formula & space group & functional & ΔEf [eV atom⁻¹] & measured \\
\hline
Sc₂MoAg intermetallic & #123 & r2SCAN & 0.0 & - \\
LaYRu₂Pb₂Si₂ & #2 & r2SCAN+rVV10 & -0.7 & - \\
Ba₄As₂O & #11 & r2SCAN+rVV10 & -1.7 & - \\
titanium tantalum vanadium germanide (TiTaV₂Ge₂) & #99 & PBEsol & -0.5 & - \\
niobium aluminum carbide (NbAlC) & #129 & PBEsol & -0.3 & - \\
Ta2C & Pnma & PBEsol & -0.7 & Ta2C (P-3m1): formation enthalpy -203 kJ/mol (298 K) \\
TiRh4Al3 & P4/mmm & r2SCAN & -1.1 & - \\
strontium niobium vanadium oxide (SrNbV₂O₈) & #164 & r2SCAN+U & -2.8 & - \\